Simulation summary

With r²SCAN shifted to the HSE06 gap+SOC, we obtain for thallium actinium iodide (TlAcI) [R-3m] a long-wavelength refractive index of 3.61, a clamped-ion dielectric permittivity ε(∞) of 13.0, a n at 589 nm of 3.58, a Δn(λ → ∞) of 0.641, a birefringence Δn at 589 nm of 0.006 and a direct absorption edge (α = 1 μm⁻¹) of 0.72 eV. With r²SCAN shifted to the HSE06 gap, we obtain for MgBe2S3 [Cc] a long-wavelength refractive index of 2.14, a clamped-ion dielectric permittivity ε(∞) of 4.58, a n at 589 nm of 2.20, a Δn(λ → ∞) of 0.007, a birefringence Δn at 589 nm of 0.008 and a V_d of 29. With r²SCAN shifted to the HSE06 gap, we obtain for ZnMnSeS [R3m] a long-wavelength refractive index of 2.38, a clamped-ion dielectric permittivity ε(∞) of 5.66, a n at 589 nm of 2.52, a Δn(λ → ∞) of 0.052, a birefringence Δn at 589 nm of 0.070 and a V_d of 12. With r²SCAN+rVV10 shifted to the HSE06 gap, we obtain for potassium manganese titanium sulfide (K2MnTiS4) [Fddd] a long-wavelength refractive index of 2.10, a clamped-ion dielectric permittivity ε(∞) of 4.42, a n at 589 nm of 2.24, a Δn(λ → ∞) of 0.215, a birefringence Δn at 589 nm of 0.241 and a direct absorption edge (α = 1 μm⁻¹) of 2.60 eV. With r²SCAN+U shifted to the HSE06 gap, we obtain for lithium calcium tungsten fluoride (LiCaWF8) [I-4] a long-wavelength refractive index of 1.58, a clamped-ion dielectric permittivity ε(∞) of 2.50, a n at 589 nm of 1.60, a Δn(λ → ∞) of 0.051, a birefringence Δn at 589 nm of 0.054 and a V_d of 55. Calculations on mercury titanium iodide (HgTiI3) [P-6c2] with r²SCAN+U+rVV10 shifted to the HSE06 gap yield a long-wavelength refractive index of 2.41, a clamped-ion dielectric permittivity ε(∞) of 5.82, a n at 589 nm of 2.60, a Δn(λ → ∞) of 0.201, a birefringence Δn at 589 nm of 0.161 and a direct absorption edge (α = 1 μm⁻¹) of 1.21 eV. With r²SCAN shifted to the HSE06 gap+SOC, we obtain for rubidium calcium bismuth arsenide (Rb2Ca2BiAs) [P4mm] a long-wavelength refractive index of 2.52, a clamped-ion dielectric permittivity ε(∞) of 6.36, a n at 589 nm of 3.12, a Δn(λ → ∞) of 0.013, a birefringence Δn at 589 nm of 0.149 and a direct absorption edge (α = 1 μm⁻¹) of 1.58 eV. With r²SCAN+U shifted to the HSE06 gap, we obtain for NaMnPdO4 [Imma] a long-wavelength refractive index of 2.37, a clamped-ion dielectric permittivity ε(∞) of 5.60, a n at 589 nm of 2.56, a Δn(λ → ∞) of 0.280, a birefringence Δn at 589 nm of 0.290 and a direct absorption edge (α = 1 μm⁻¹) of 2.47 eV. With r²SCAN+rVV10 shifted to the HSE06 gap, we obtain for BaSm2S4 [Pnma] a long-wavelength refractive index of 2.37, a clamped-ion dielectric permittivity ε(∞) of 5.60, a n at 589 nm of 2.50, a Δn(λ → ∞) of 0.052, a birefringence Δn at 589 nm of 0.064 and a direct absorption edge (α = 1 μm⁻¹) of 3.23 eV. With r²SCAN+rVV10 shifted to the HSE06 gap, we obtain for copper tantalum fluoride (CuTa2F12) [P-1] a long-wavelength refractive index of 1.51, a clamped-ion dielectric permittivity ε(∞) of 2.28, a n at 589 nm of 1.52, a Δn(λ → ∞) of 0.029, a birefringence Δn at 589 nm of 0.031 and a V_d of 90. Calculations on CuICl [P-1] with r²SCAN+rVV10 shifted to the HSE06 gap yield a long-wavelength refractive index of 2.55, a clamped-ion dielectric permittivity ε(∞) of 6.50, a n at 589 nm of 4.94, a Δn(λ → ∞) of 1.076, a birefringence Δn at 589 nm of 4.846 and a direct absorption edge (α = 1 μm⁻¹) of 1.81 eV. With r²SCAN+rVV10 shifted to the HSE06 gap, we obtain for C28H20CuN6O8S2 [P-1] a long-wavelength refractive index of 1.82, a clamped-ion dielectric permittivity ε(∞) of 3.33, a n at 589 nm of 1.89, a Δn(λ → ∞) of 0.336, a birefringence Δn at 589 nm of 0.390 and a direct absorption edge (α = 1 μm⁻¹) of 2.69 eV. With r²SCAN+U shifted to the HSE06 gap, we obtain for V4O5(PO4)2 [P1] a long-wavelength refractive index of 2.16, a clamped-ion dielectric permittivity ε(∞) of 4.67, a n at 589 nm of 2.29, a Δn(λ → ∞) of 0.123, a birefringence Δn at 589 nm of 0.162 and a direct absorption edge (α = 1 μm⁻¹) of 2.73 eV. Calculations on Ba2BiScTi2O9 [Cmmm] with r²SCAN shifted to the HSE06 gap+SOC yield a long-wavelength refractive index of 2.42, a clamped-ion dielectric permittivity ε(∞) of 5.88, a n at 589 nm of 2.56, a Δn(λ → ∞) of 0.028, a birefringence Δn at 589 nm of 0.031 and a V_d of 12. With r²SCAN shifted to the HSE06 gap, we obtain for lanthanum molybdenum nitride (LaMoN3) [Ama2] a long-wavelength refractive index of 2.73, a clamped-ion dielectric permittivity ε(∞) of 7.44, a n at 589 nm of 3.03, a Δn(λ → ∞) of 0.143, a birefringence Δn at 589 nm of 0.319 and a direct absorption edge (α = 1 μm⁻¹) of 2.02 eV. Calculations on BiSiTe3 [R-3] with r²SCAN shifted to the HSE06 gap+SOC yield a long-wavelength refractive index of 4.11, a clamped-ion dielectric permittivity ε(∞) of 16.9, a n at 589 nm of 4.05, a Δn(λ → ∞) of 0.517, a birefringence Δn at 589 nm of 0.835 and a direct absorption edge (α = 1 μm⁻¹) of 0.67 eV. With r²SCAN+rVV10 shifted to the HSE06 gap, we obtain for TlSnBrF2 [P21/m] a long-wavelength refractive index of 2.08, a clamped-ion dielectric permittivity ε(∞) of 4.32, a n at 589 nm of 2.17, a Δn(λ → ∞) of 0.121, a birefringence Δn at 589 nm of 0.149 and a V_d of 15. With r²SCAN shifted to the HSE06 gap, we obtain for CaZnSiO4 [Cmcm] a long-wavelength refractive index of 1.73, a clamped-ion dielectric permittivity ε(∞) of 2.98, a n at 589 nm of 1.75, a Δn(λ → ∞) of 0.041, a birefringence Δn at 589 nm of 0.043 and a V_d of 55. With r²SCAN+rVV10 shifted to the HSE06 gap, we obtain for C18H30O24Zn3 [C2] a long-wavelength refractive index of 1.70, a clamped-ion dielectric permittivity ε(∞) of 2.88, a n at 589 nm of 1.74, a Δn(λ → ∞) of 0.275, a birefringence Δn at 589 nm of 0.311 and a V_d of 25. Calculations on Nd2Br5 [P21/m] with r²SCAN+rVV10 shifted to the HSE06 gap yield a long-wavelength refractive index of 2.33, a clamped-ion dielectric permittivity ε(∞) of 5.45, a n at 589 nm of 2.36, a Δn(λ → ∞) of 0.318, a birefringence Δn at 589 nm of 0.953 and a direct absorption edge (α = 1 μm⁻¹) of 1.13 eV. Calculations on LiSrYSe3 [C2/m] with r²SCAN+rVV10 shifted to the HSE06 gap yield a long-wavelength refractive index of 2.38, a clamped-ion dielectric permittivity ε(∞) of 5.65, a n at 589 nm of 2.53, a Δn(λ → ∞) of 0.055, a birefringence Δn at 589 nm of 0.069 and a direct absorption edge (α = 1 μm⁻¹) of 2.75 eV. With r²SCAN+rVV10 shifted to the HSE06 gap, we obtain for C12H12Cl4N2Pd [P-1] a long-wavelength refractive index of 1.99, a clamped-ion dielectric permittivity ε(∞) of 3.98, a n at 589 nm of 2.18, a Δn(λ → ∞) of 0.547, a birefringence Δn at 589 nm of 0.721 and a direct absorption edge (α = 1 μm⁻¹) of 2.40 eV. With r²SCAN+rVV10 shifted to the HSE06 gap, we obtain for C10H10N4OS [P-1] a long-wavelength refractive index of 1.91, a clamped-ion dielectric permittivity ε(∞) of 3.65, a n at 589 nm of 2.02, a Δn(λ → ∞) of 0.643, a birefringence Δn at 589 nm of 0.807 and a V_d of 9.5. Calculations on cesium praseodymium chromium oxide (CsPrCr2O8) [P-3m1] with r²SCAN shifted to the HSE06 gap yield a long-wavelength refractive index of 1.84, a clamped-ion dielectric permittivity ε(∞) of 3.40, a n at 589 nm of 1.91, a Δn(λ → ∞) of 0.032, a birefringence Δn at 589 nm of 0.028 and a V_d of 17. Calculations on cadmium protactinium fluoride (CdPaF6) [Fm-3m] with r²SCAN shifted to the HSE06 gap yield a long-wavelength refractive index of 1.42, a clamped-ion dielectric permittivity ε(∞) of 2.01, a n at 589 nm of 1.43, a V_d of 62, a direct absorption edge (α = 1 μm⁻¹) of 5.37 eV and a calculated onset energy in excess of the band gap E_g of 2.54 eV. Calculations on ordered LaOI0.5Cl0.5 [P4mm] with r²SCAN shifted to the HSE06 gap+SOC yield a long-wavelength refractive index of 2.03, a clamped-ion dielectric permittivity ε(∞) of 4.12, a n at 589 nm of 2.08, a Δn(λ → ∞) of 0.046, a birefringence Δn at 589 nm of 0.048 and a V_d of 32. Calculations on (H3O)Cl [R3m] with r²SCAN+rVV10 shifted to the HSE06 gap yield a long-wavelength refractive index of 1.60, a clamped-ion dielectric permittivity ε(∞) of 2.58, a n at 589 nm of 1.62, a Δn(λ → ∞) of 0.104, a birefringence Δn at 589 nm of 0.107 and a V_d of 58. With r²SCAN+rVV10 shifted to the HSE06 gap, we obtain for cesium indium iodide (Cs3InI4) [Cmmm] a long-wavelength refractive index of 1.86, a clamped-ion dielectric permittivity ε(∞) of 3.47, a n at 589 nm of 1.94, a Δn(λ → ∞) of 0.013, a birefringence Δn at 589 nm of 0.016 and a V_d of 16. With r²SCAN+rVV10 shifted to the HSE06 gap, we obtain for thallium cerium silver telluride (Tl2CeAg2Te4) [C2/m] a long-wavelength refractive index of 3.42, a clamped-ion dielectric permittivity ε(∞) of 11.7, a n at 589 nm of 3.60, a Δn(λ → ∞) of 0.238, a birefringence Δn at 589 nm of 0.209 and a direct absorption edge (α = 1 μm⁻¹) of 1.19 eV. With r²SCAN+rVV10 shifted to the HSE06 gap, we obtain for C12H16CuN4O4 [P21/c] a long-wavelength refractive index of 1.61, a clamped-ion dielectric permittivity ε(∞) of 2.59, a n at 589 nm of 1.63, a Δn(λ → ∞) of 0.070, a birefringence Δn at 589 nm of 0.074 and a V_d of 45. Calculations on potassium sodium iron oxide (KNa2FeO3) [Pnma] with r²SCAN+U shifted to the HSE06 gap yield a long-wavelength refractive index of 1.75, a clamped-ion dielectric permittivity ε(∞) of 3.05, a n at 589 nm of 1.80, a Δn(λ → ∞) of 0.042, a birefringence Δn at 589 nm of 0.045 and a V_d of 21. Calculations on sodium bismuth protactinium oxide (Na2BiPaO6) [R3] with r²SCAN shifted to the HSE06 gap yield a long-wavelength refractive index of 2.05, a clamped-ion dielectric permittivity ε(∞) of 4.21, a n at 589 nm of 2.13, a Δn(λ → ∞) of 0.003, a birefringence Δn at 589 nm of 0.004 and a V_d of 16.